Calculated properties

| Compound | Symmetry | Method | Remark | Net moment per formula unit [μB] |
|---|---|---|---|---|
| CsNaSn2Sb2 | R-3m | r²SCAN+rVV10 | - | 0.00 |
| Y4RhBi | P21/m | DFT (r2SCAN) | - | 0.33 |
| Ba5Ca2Th2O11 | I4/mmm | DFT (r2SCAN) | - | 0.00 |
| Ni7Ru | Im-3m | DFT-PBEsol | doubtful; another spin order may be lower | 3.93 |
| Cs2NaNpF6 | Fm-3m | r²SCAN+U | - | 4.0 |
| Ce2MgCu2 | P4/mbm | DFT (r2SCAN) | the magnetic order is undecided | 0.00 |
| Ni5Au | P4/mmm | DFT (LDA) | another spin order may be lower | 2.54 |
| Ca2W3O8 | Cm | r²SCAN+U | - | 0.00 |
| Co2Si | Fm-3m | DFT (LDA) | doubtful | 0.00 |
| RhPt2 | P-3m1 | DFT (r2SCAN) | - | 0.00 |
| Li2Ag5F12 | P-1 | DFT (r2SCAN) | - | 0.00 |
| CdInAlGeP4 | Pc | hybrid DFT (HSE06) | - | 0.00 |
| Mn2Fe3Ge | P63/mmc | DFT (r2SCAN) | the magnetic order is undecided | 14.39 |
| AgSc(CO3)2 | P63/m | DFT (r2SCAN) | - | 0.00 |
| Ni4Pt7 | P-1 | DFT (r2SCAN) | - | 6.25 |
| Cu5AlSi | C2/m | DFT (r2SCAN) | - | 0.00 |
| Re2Se3Te | P3m1 | DFT-PBE | - | 0.34 |
| Li4PbO4 | P-43m | hybrid DFT (HSE06) | - | 0.00 |
| Ca2MnTeO6 | R-3 | r²SCAN+U | - | 0.00 |
| Mn2SeTe | P4/mmm | MS2 | not the ground state | 9.70 |
| GdClF | R3m | r²SCAN+rVV10 | - | 0.00 |
| ThNF | P63mc | hybrid DFT (HSE06) | - | 0.00 |
| YAlB4 | Pbam | DFT (r2SCAN) | - | 0.00 |
| hexagonal LuFeO3 | P63cm | DFT (r2SCAN) | - | 0.00 |
| GdPtAu3B | P6/mmm | PBE+U | another spin order may be lower | 7.45 |
| Li2Sn3 | P4/mbm | DFT (r2SCAN) | - | 0.00 |
| Rb4La3UTe8 | R-3m | r²SCAN+rVV10 | - | 3.00 |
| Li2NbO3 | Immm | r²SCAN+rVV10 | - | 0.00 |
| In2Se3 | Cm | optB86b-vdW | - | 0.00 |
| CuZn3InS5 | P1 | DFT (r2SCAN) | - | 0.00 |
| TaCoRhGa | F-43m | DFT (r2SCAN) | - | 2.0 |
| BaY2CuO5 | Pnma | PBE0 | in its own antiferromagnetic order | 0.00 |